First-principles data

Compound	Space group	Functional	Result
orthorhombic Y<sub>3</sub>As<sub>2</sub>Se	No. 71	r²SCAN	total magnetic moment per formula unit 0.00 μB
orthorhombic FeMnB<sub>2</sub>	No. 31	TPSS	net magnetic moment 3.26 μB/formula unit